[a learned potential, harmonic, at constant volume, on a structure that the potential relaxed and DFT didn't] Ag1 K1 Se1 (P2_13), element: K: constant-volume heat capacity C_V at 298 K (MLIP, harmonic approximation) = 72.9 J/(mol K)